formula; space group; method; result
orthorhombic Ga4Ba7As9; Pmmn, no. 59; r2SCAN+rVV10; "volume of the unit cell 1174 Å³; number of formula units Z 2"
tetragonal BeCdTe2; I-42d, no. 122; vdW-DF3-opt2; volume of the unit cell (16 atoms) 445.6 Å³
rhombohedral AlScO3; R-3c, no. 167; r2SCAN+D3(BJ)-ATM; conventional cell volume (hexagonal axes, Z = 6) 280.6 Å³
hexagonal Ru5Ta; P-62m, no. 189; DFT-r2SCAN; "unit cell volume (6 atoms) 85.17 Å³; volume per atom 14.19 Å³"
triclinic CuCa4Sr4Li11P4N16; P1, no. 1; DFT-HSE06; "cell volume V 486.4 Å³; number of formula units Z 1; volume per atom 12.16 Å³"
monoclinic Nb4AsP3; Cm, no. 8; DFT-HSE06; "unit-cell volume 256.6 Å³; number of formula units Z 2"
monoclinic Sc6P2As3Sb; C2/m, no. 12; HISS+SOC; "unit cell volume (Z = 2) 494.6 Å³; volume per atom 20.61 Å³"
tetragonal MnCoCu2S4; I-42m, no. 121; DFT-r2SCAN; volume of the unit cell (16 atoms) 302.1 Å³